r2SCAN+U predicts that Cu5FeRh6O13 (copper iron rhodium oxide) (space group No. 156) has an E_f of -0.96 eV atom⁻¹.

r²SCAN predicts that Pt2TaGa (space group P63/mmc) has an E_f of -0.65 eV atom⁻¹.

r²SCAN predicts that MgAgAs (magnesium silver arsenide) (space group No. 62) has an E_f of -0.35 eV atom⁻¹.

MACE-MPA-0 (machine-learned potential) predicts that SrCaC2O6 (space group No. 148) has an E_f of -2.45 eV atom⁻¹.

r2SCAN+U predicts that K2TlUBr8 (space group P2/m) has an E_f of -1.48 eV atom⁻¹.

r2SCAN+U gives Ce5C2Br9 (space group No. 62) an E_f of -1.90 eV atom⁻¹.

r²SCAN predicts that Ca3La2Ir2 intermetallic (space group No. 12) has an E_f of -0.49 eV atom⁻¹.

GGA-PBEsol gives Cs2TlCl5 (cesium thallium chloride) (space group No. 107) an E_f of -1.43 eV atom⁻¹.

GGA-PBEsol predicts that SrMg2Bi2 (space group P-3m1) has an E_f of -0.62 eV atom⁻¹.

PET-OMat-S (machine-learned potential) gives TlCu2InCl6 (thallium copper indium chloride) (space group No. 148) an E_f of -0.99 eV atom⁻¹.

r²SCAN predicts that Ca2Pd3Au4 (space group Fmmm) has an E_f of -0.62 eV atom⁻¹.

r²SCAN gives MgGa2GeN4 (space group No. 82) an E_f of -0.65 eV atom⁻¹.

MACE-MPA-0 (machine-learned potential) predicts that NiAuSn (space group I4/mmm) has an E_f of -0.12 eV atom⁻¹.

HSE gives Pb2CdSn3Te6 (lead cadmium tin telluride) (space group No. 12) an E_f of -0.35 eV atom⁻¹.

r²SCAN predicts that RbCuZrSe3 (rubidium copper zirconium selenide) (space group No. 63) has an E_f of -1.33 eV atom⁻¹.

r2SCAN+rVV10 gives SrFeB (space group P4/nmm) an E_f of -0.08 eV atom⁻¹.

r2SCAN+rVV10 predicts that C10H13ClN4O (space group Cc) has an E_f of -0.17 eV atom⁻¹.

GGA-PBEsol gives Ca2MgBeSb2H2 (space group No. 156) (SL with (m, n) = (2, 2)) an E_f of -0.54 eV atom⁻¹.

GGA-PBEsol gives Sc6Sb2PS3 (space group No. 12) an E_f of -1.56 eV atom⁻¹.

GGA-PBEsol gives Y2PdSi (yttrium palladium silicide) (space group No. 11) an E_f of -0.87 eV atom⁻¹.

rVV10 predicts that W2TiMoTe8 (tungsten titanium molybdenum telluride) (space group No. 187) has an E_f of -0.16 eV atom⁻¹.

r²SCAN predicts that BaAuZn2Al intermetallic (space group No. 44) has an E_f of -0.41 eV atom⁻¹.

HSE gives KLi2AcBi2 intermetallic (space group No. 164) (remark: doubtful: it includes the strain energy of another functional's geometry) an E_f of -0.83 eV atom⁻¹.

vdW-DF2 gives Heusler Rh2CuSn an E_f of -0.20 eV atom⁻¹.